Sc4SbTe3 [Cmmm] by r2SCAN meta-GGA -> unit cell volume 410.3 Å³, number of atoms in the cell 16
chalcopyrite CuBS2 by r2SCAN meta-GGA -> unit cell volume (Z = 4) 224.8 Å³, volume per atom 14.05 Å³
ZnAl2TiO6 [R3] by MACE-MPA-0 (machine-learned potential) -> cell volume V (hexagonal axes, Z = 3) 288.3 Å³
Mg2SiTe4 [I-42m] by r2SCAN+D4 -> volume of the unit cell 477.4 Å³, number of atoms in the cell 14
InGaAlP3 [P3m1] by DFT (PBE) -> conventional cell volume 271.6 Å³, number of formula units Z 2
Ca2MnPd9 [P4/mmm] by r2SCAN meta-GGA -> cell volume V (Z = 1) 196.2 Å³, volume per atom 16.35 Å³
paratellurite (TeO2) by DFT (PBEsol) -> cell volume V 172.6 Å³, number of atoms in the cell 12
C2N4O4Te3 [C2/c] by r2SCAN+D3(BJ) -> unit cell volume 912.6 Å³, number of atoms in the cell 52, volume per atom 17.55 Å³
Fe5Si [P-62m] by MACE-MPA-0 (machine-learned potential) -> cell volume V 68.21 Å³, number of atoms in the cell 6
Rb2CaCl4 [I4/mmm] by r2SCAN meta-GGA -> unit cell volume (Z = 2) 469.1 Å³, volume per atom 33.51 Å³
Hf2Ni4ZnGa [P-3m1] by DFT (PBEsol) -> cell volume V 110.8 Å³, number of formula units Z 1
AgAuSb2Te2 [Cm] by PET-OMat-S (machine-learned potential) -> unit-cell volume 348.7 Å³, number of formula units Z 2, volume per atom 29.05 Å³
Heusler Rh2CuSn [Fm-3m] by DFT (PBEsol) -> volume of the conventional unit cell 230.1 Å³, number of formula units Z 4
Cr4AuGeC2 [P-6m2] by DFT (PBEsol) -> unit cell volume (Z = 1) 89.14 Å³
Hg5STe4 [R3m] by Stillinger-Weber (force field) -> volume of the conventional unit cell (hexagonal axes) 952.4 Å³, number of formula units Z 3, volume per atom 31.75 Å³
Ba4Al10Sn13 [I-43m] by r2SCAN+rVV10 -> volume of the conventional unit cell 1568 Å³, number of formula units Z 2